At the r²SCAN level, the (001) face of FeMnDy (space group Imma) shows a work function of 3.05 eV.

According to r2SCAN+SOC, the (110) face of Sn3Pd4Mg2 (space group C2/m) (7.8 Å film) has a work function of 3.90 eV.